First-principles data

Formula; Space group; Theory; Result
ZrNbNi2; Pm; PET-OMat-S (machine-learned potential); "unit cell volume 62.83 Å³; number of atoms in the cell 4"
ZrAuCu; P-6m2; r²SCAN; "volume of the unit cell 50.82 Å³; number of formula units Z 1; volume per atom 16.94 Å³"
Cu2W4O11Te2; I4/mmm; r²SCAN; volume of the unit cell (Z = 2) 606.9 Å³
Ni2PAsS2; P21; SevenNet-l3i5 (machine-learned potential); "unit cell volume 177.0 Å³; number of atoms in the cell 12"
gamma-MoC; P-6m2; PET-OMat-S (machine-learned potential); "conventional cell volume 20.79 Å³; number of atoms in the cell 2; volume per atom 10.40 Å³"
Pd8BiP3; Cm; PET-MAD-S 1.6 (machine-learned potential); "unit-cell volume 385.9 Å³; number of formula units Z 2"
NbCu2Ga; P4/mmm; PET-OMAD-S (machine-learned potential); "conventional cell volume 54.82 Å³; number of atoms in the cell 4; volume per atom 13.70 Å³"
Rb2Pd3Te4; R-3m; r²SCAN; cell volume (hexagonal axes, 27 atoms) 923.7 Å³